Computed values

crystal & symmetry & system & method & remark & result \\
\hline
HfCaGe$_2$O$_7$ & C2 & - & r²SCAN shifted to the HSE06 gap & - & absorption threshold for vertical transitions at α = 1 μm⁻¹ 5.97 eV; calculated offset of the absorption onset above the band gap 0.08 eV; absorption threshold for vertical transitions at α = 10 μm⁻¹ 6.90 eV; absorption coefficient at 589 nm from direct transitions 0.00 per μm; photovoltaic efficiency limit of a 0.5 μm film from direct optical transitions 0.0 % \\
CdNa$_2$STe & P3m1 & - & r²SCAN & - & electron effective mass 0.16 m₀ \\
potassium tetrafluoroaluminate (KAlF$_4$) & P2$_1$/m & at 300 K & r²SCAN & - & cubic force at classical thermal amplitudes (% of harmonic) 17; 4ph percentage of the scattering rate of heat-carrying modes 15; wave-like tunneling share of κ$_L$ in percent 20 \\
ordered YOI$_{0.75}$Br$_{0.25}$ & Cm & - & HSE06+D3(BJ) & - & lowest zone-center optical phonon frequency (negative if imaginary) 11.98 cm⁻¹ \\
RuNb$_5$Ta$_4$ & P4/mmm & - & r²SCAN & - & V/N 17.5 Å³ per atom \\
2H-LiNbS2 & P63/mmc & - & r²SCAN with spin–orbit coupling & - & valence-band spin-splitting energy 0.00 meV; linear-in-k valence-band spin-splitting parameter 0.00 eV Å; spin-splitting energy ΔE (CB) 0.00 meV; conduction-band spin-splitting coefficient α 0.00 eV Å \\
Sr2Ti6O11N2 & Cm & - & r²SCAN & - & band center of the strongest IR absorption 600 cm⁻¹; band strength A of the most intense IR absorption 5473 km/mol; total infrared absorption intensity 38741 km/mol; highest polar LO phonon frequency 1039 cm⁻¹ \\
dipotassium cyanurate (K$_2$C$_3$O$_3$N$_3$H) & Cmcm & - & r²SCAN & - & EFG tensor eigenvalue V$_{zz}$ for K 0.90 ×10²¹ V/m²; η$_Q$(K) 0.56; modulus of the potassium nuclear quadrupole coupling e²Qq/h 1.31 MHz; maximum potassium nuclear quadrupole resonance (NQR) frequency 0.689 MHz; EFG tensor eigenvalue V$_{zz}$ for H 2.98 ×10²¹ V/m²; η$_Q$(H) 0.17 \\
PtCa$_4$Ge$_3$ & Pmm2 & - & r²SCAN & - & mean Ca Bader volume 15.2 Å³; mean Pt Bader volume 36.6 Å³; mean Ge Bader volume 33.3 Å³ \\
a-Si$_{0.81}$Ca$_{0.19}$O$_{1.81}$ & - & - & r²SCAN+rVV10 & a learned potential made the glass; the cells have voids; this method failed its lab check; its conductivities tend to be low & AF thermal conductivity at 100 K 0.445 W m-1 K-1; AF thermal conductivity at 150 K 0.610 W m-1 K-1; AF thermal conductivity at 200 K 0.723 W m-1 K-1; AF thermal conductivity at 250 K 0.804 W m-1 K-1; AF thermal conductivity at 400 K 0.948 W m-1 K-1; AF thermal conductivity at 500 K 1.00 W m-1 K-1 \\
U$_2$Cs$_2$S$_5$ & Cmce & - & r²SCAN+rVV10 & - & V/N 27.4 Å³ per atom \\
AgEu$_2$Te$_4$ & P$\bar{4}$m2 & - & r²SCAN+rVV10 & - & EFG tensor eigenvalue V$_{zz}$ for Ag 0.50 ×10²¹ V/m²; η$_Q$(Ag) 0.00; EFG tensor eigenvalue V$_{zz}$ for Eu 4.97 ×10²¹ V/m²; η$_Q$(Eu) 0.39; modulus of the europium nuclear quadrupole coupling e²Qq/h 109 MHz; maximum europium nuclear quadrupole resonance (NQR) frequency 31.7 MHz \\
CoMg$_4$STe$_4$ & I$\bar{4}$ & - & AM05 & - & net magnetization 0.30 μB/atom \\
Al$_5$GaN$_5$Sb & P3m1 & +2.25% biaxial strain in the (0001) plane, other dimensions held & HSE & - & calculated bandgap energy 0.00 eV \\
Mg$_2$BaLi$_2$Si$_2$(10$\bar{1}$0) surface & R$\bar{3}$m & 3.9 Å film & BLYP & - & calculated bandgap energy 0.00 eV \\
NbS3-I & P-1 & F on S's site, site 2i at 0.04 0.13 0.84 & r²SCAN+rVV10 with HSE06 band edges & - & unpaired electron count at charge 0 1; unpaired electron count at charge -1 0.00 \\